{"compound": "TiTa2AlC2", "space_group": "P63/mmc", "method": "DFT-r2SCAN", "remark": "metallic, and in good metals electrons carry most of the heat", "κ_el at 300 K from the Wiedemann–Franz relation [W/mK]": 36, "Pugh's ratio B/G": 1.41, "longitudinal sound velocity [km/s]": 6.52, "transverse wave speed c_T [km/s]": 3.93, "average sound velocity [km/s]": 4.35, "θ_Debye [K]": 552, "minimum lattice thermal conductivity κ_min [W/mK]": 1.5}
{"compound": "L21 Cu₂ZnAl", "space_group": "Fm3̄m", "method": "DFT-r2SCAN", "remark": "metallic, and in good metals electrons carry most of the heat", "κ_el at 300 K from the Wiedemann–Franz relation [W/mK]": 180, "Pugh's ratio B/G": 2.56, "longitudinal sound velocity [km/s]": 5.38, "transverse wave speed c_T [km/s]": 2.73, "average sound velocity [km/s]": 3.05, "θ_Debye [K]": 391, "minimum lattice thermal conductivity κ_min [W/mK]": 1.1}
{"compound": "SrAu2ZnSn", "space_group": "I-4m2", "method": "DFT-r2SCAN", "remark": "metallic, and in good metals electrons carry most of the heat", "κ_el at 300 K from the Wiedemann–Franz relation [W/mK]": 24, "Pugh's ratio B/G": 3.80, "longitudinal sound velocity [km/s]": 3.20, "transverse wave speed c_T [km/s]": 1.41, "average sound velocity [km/s]": 1.59, "θ_Debye [K]": 166, "minimum lattice thermal conductivity κ_min [W/mK]": 0.41}
{"compound": "cubic zirconium(IV) carbide", "method": "DFT-r2SCAN", "remark": "metallic, and in good metals electrons carry most of the heat", "κ_el at 300 K from the Wiedemann–Franz relation [W/mK]": 40, "Pugh's ratio B/G": 1.34, "longitudinal sound velocity [km/s]": 8.37, "transverse wave speed c_T [km/s]": 5.12, "average sound velocity [km/s]": 5.65, "θ_Debye [K]": 714, "minimum lattice thermal conductivity κ_min [W/mK]": 1.9, "lab value": "longitudinal speed of sound 8.24 km/s (298 K), Debye temperature 587 K (diffraction)"}